DFT results

## zincblende strontium oxide
MACE-MPA-0 (machine-learned potential) results
volume of the unit cell (8 atoms): 181.7 Å³